{"formula": "NaPSn", "sg": "P63mc", "xc": "PET-OMat-S (machine-learned potential)", "cell volume (Z = 2) [Å³]": 157.3}
{"formula": "ZrAgSn", "sg": "P-62m", "xc": "N12", "volume of the conventional unit cell [Å³]": 182.4, "number of atoms in the cell": 9, "volume per atom [Å³]": 20.27}
{"formula": "AgGa2V", "sg": "P4/mmm", "xc": "HISS+SOC", "unit cell volume (4 atoms) [Å³]": 60.00}
{"formula": "ε-Bi2O3", "sg": "Pccn", "xc": "DFT (PBEsol)", "cell volume (Z = 4) [Å³]": 350.7, "volume per atom [Å³]": 17.53}
{"formula": "As2BCsNa2", "sg": "I4/mmm", "xc": "rev-vdW-DF2", "cell volume (Z = 2) [Å³]": 352.6, "volume per atom [Å³]": 29.38}
{"formula": "KTaSe2", "sg": "P63/mmc", "xc": "MACE-MPA-0 (machine-learned potential)", "volume of the unit cell (Z = 2) [Å³]": 184.1}
{"formula": "Co4N12OP6", "sg": "I-43m", "xc": "DFT (PBEsol)", "remark": "not the ground state", "volume of the conventional unit cell [Å³]": 506.3, "number of atoms in the cell": 46}
{"formula": "AgAlSc", "sg": "Amm2", "xc": "HSE06 hybrid DFT", "volume of the conventional unit cell [Å³]": 114.0, "number of formula units Z": 2}